DFT results

crystal, symmetry, functional, conventional cell volume [Å³], number of atoms in the cell
Ge5SSe2Te2, "Cm, #8", PET-OMAD-S (machine-learned potential), 465.3, 20
Rb2FeF4, "I4/mmm, #139", DFT-PBEsol, 239.0, 14